* ScAg2Al (space group P63/mmc): r2SCAN mean Bader charge on scandium atoms 1.61 e, mean Bader charge on silver atoms -1.31 e, mean Bader charge on aluminum atoms 1.00 e
* K4Ti2(PO4)F9 (space group P21/c, No. 14): r2SCAN mean Bader charge on potassium atoms 0.91 e, mean Bader charge on titanium atoms 2.51 e, mean Bader charge on phosphorus atoms 3.88 e, mean Bader charge on oxygen atoms -1.49 e, mean Bader charge on fluorine atoms -0.73 e
* Cr5RuRh6 (space group Immm, No. 71): r2SCAN mean Bader charge on chromium atoms 0.84 e, mean Bader charge on ruthenium atoms -0.09 e, mean Bader charge on rhodium atoms -0.68 e
* Mg8Ag2In (space group C2/m): r2SCAN mean Bader charge on magnesium atoms 1.23 e, mean Bader charge on silver atoms -3.47 e, mean Bader charge on indium atoms -2.81 e
* La3AgSi2 (space group Pnma, No. 62): r2SCAN mean Bader charge on lanthanum atoms 1.29 e, mean Bader charge on silver atoms -0.79 e, mean Bader charge on silicon atoms -1.55 e
* CuAu (space group Pmma, No. 51): r2SCAN mean Bader charge on copper atoms 0.36 e, mean Bader charge on gold atoms -0.36 e
* YTiAsO (space group P4/nmm, No. 129): r2SCAN mean Bader charge on yttrium atoms 2.12 e, mean Bader charge on titanium atoms 1.10 e, mean Bader charge on arsenic atoms -1.79 e, mean Bader charge on oxygen atoms -1.44 e
* Na2ScF5 (space group Cmcm, No. 63): r2SCAN mean Bader charge on sodium atoms 0.91 e, mean Bader charge on scandium atoms 2.25 e, mean Bader charge on fluorine atoms -0.81 e